Simulation summary

| Formula | Space group | Theory | Bulk modulus [GPa] |
|---|---|---|---|
| Ba$_{3}$Cl$_{2}$O$_{5}$Y$_{2}$ | I4/mmm, no. 139 | r2SCAN | 72 |
| CoPt$_{8}$ | I4/mmm, no. 139 | r2SCAN | 260 |
| BF$_{4}$NO$_{2}$ | P2$_{1}$/c, no. 14 | r²SCAN+rVV10 | 21 |
| AsGa$_{2}$In$_{2}$P$_{2}$Sb | Pm, no. 6 | PBEsol | 62 |
| NbO$_{4}$V | Pmc2$_{1}$, no. 26 | PBEsol | 68 |
| Ge$_{3}$LaSi$_{2}$ | Imm2, no. 44 | PET-OMAD-S (machine-learned potential) | 77 |
| C$_{22}$H$_{30}$N$_{4}$O$_{6}$ | P-1, no. 2 | r²SCAN+rVV10 | 13 |
| CuNiZr$_{2}$ | P2$_{1}$/m, no. 11 | r2SCAN | 131 |
| HgIn$_{4}$MgSe$_{8}$ | Pm, no. 6 | r²SCAN+rVV10 | 38 |
| SrZr(BO3)2 | R-3 | r2SCAN | 110 |
| CoCuGeO$_{4}$ | Imma, no. 74 | r²SCAN+U+rVV10 | 184 |
| Hf$_{2}$Rh$_{3}$Sc$_{2}$ | R-3m, no. 166 | r2SCAN | 132 |
| Gd2W2O9 | P21/c | r²SCAN+U | 133 |
| InZn$_{2}$Zr$_{3}$ | P4/mmm, no. 123 | r2SCAN | 106 |
| B$_{8}$H$_{6}$O$_{15}$ | Pc, no. 7 | r²SCAN+rVV10 | 102 |
| Ga$_{4}$La$_{3}$Sc$_{2}$ | C2/m, no. 12 | r2SCAN | 56 |
| CuHfPdSi$_{2}$ | I-4m2, no. 119 | r2SCAN | 171 |
| Hf2ZrSnN | Cmcm | r2SCAN | 154 |
| La5Fe2B6 | R-3m | r2SCAN | 58 |
| CaLaZn$_{4}$ | F-43m, no. 216 | PBEsol | 60 |
| AsGa$_{3}$Ni$_{12}$ | P4/mmm, no. 123 | r2SCAN | 204 |
| Ba$_{2}$MoO$_{6}$Sm | C2/m, no. 12 | r²SCAN+U | 139 |
| AlIn$_{3}$La$_{2}$ | Fmmm, no. 69 | r2SCAN | 56 |
| C18H34CoN4O14 | P-1 | r²SCAN+rVV10 | 18 |